Crystal	Symmetry	System	Functional	Remark	Result
Sc4SbTe3	Cmmm	Bi(Sb), 1 in 4	HSE12	-	mean density of states in a window of roughly ±0.4 eV centred on EF 0.496 states/eV per atom
KBrO3	R3m	-	r²SCAN	signs depend on the cell's orientation	electronic contribution to the Pockels coefficient r33 -2.05 pm/V; electronic contribution to the Pockels coefficient r51 -1.21 pm/V; electronic contribution to the Pockels coefficient r13 -1.03 pm/V; electronic contribution to the Pockels coefficient r22 0.42 pm/V
Li2UNpN4	I-4m2	-	r²SCAN	-	separation of the two highest valence bands in the VBM spin channel 0.02 eV
La4AgZn3	P4/mmm	Sc substituting for La (next to 4 Ag, 6 La and 4 Zn), 1 in 16	r²SCAN+SOC	doubtful: it includes the strain energy of another functional's geometry	substitutional energy 0.08 eV
amorphous Si0.7Sn0.3O2 on GaN	-	-	r²SCAN with hybrid band edges	a learned potential made the glass	VBO (barrier for holes) 2.644 eV
Cu6AuZn5	Immm	-	r²SCAN	-	Re εr at 633 nm wavelength -16; imaginary dielectric function ε2(633 nm) 2.8
VW3CN3	P3m1	-	PBEsol	-	mean density of states in a window of roughly ±0.4 eV centred on EF 0.407 states/eV per atom
glassy Si0.45N0.21C0.18H0.16 (mass density 2.093 g cm⁻³)	-	-	r²SCAN+rVV10	a learned potential made the glass; this method failed its lab check; its conductivities tend to be low	kAF (T = 300 K) 0.722 W/(m·K); thermal diffusivity at room temperature 0.444 mm²/s
ScGa3N4	Cm	V on Sc's site	r²SCAN with HSE06 band edges	further charges may be stable	number of unpaired electrons (q = +2) 0.00; number of unpaired electrons (q = +1) 1; number of unpaired electrons (q = 0) 2
BaPd5Al2	Immm	-	r²SCAN	-	magnitude of CQ(Al) 5.06 MHz; highest Al NQR frequency 1.43 MHz
Zr2O3	Pnma	-	r²SCAN shifted to the HSE06 gap	-	index of refraction for a-polarized light (589 nm) 3.22; refractive index nb at 589 nm 4.47; nc(589 nm) 3.58
Hf5ZrGa2N2	Amm2	-	PET-MAD-S 1.6 (machine-learned potential)	-	formation energy -1.12 eV per atom